Simulation summary

We ran HSE06 on the calcium iron carbide CaFe2C2 [I4/mmm] and found that its D(E) averaged from about 0.2 eV below to about 0.2 eV above EF is 0.246 states/eV per atom.
When the scandium tantalum cobalt silicide ScTaCoSi2 [C2/m] (at 2 GPa) is calculated with BEEF-vdW, the D(E) averaged from about 0.2 eV below to about 0.2 eV above EF is 0.664 states/eV per atom.
We ran r²SCAN+SOC on the Mo-Ni-Ag-Al compound MoNiAg2Al6 [Amm2] and found that its D(E) averaged from about 0.2 eV below to about 0.2 eV above EF is 0.288 states/eV per atom.
When the Fe-In compound Fe2In [P-3m1] is calculated with HSE06, the D(E) averaged from about 0.2 eV below to about 0.2 eV above EF is 0.339 states/eV per atom, the near-EF spin polarization is -46.17 % and the largest atomic spin magnetic moment is 3.014 Bohr magnetons.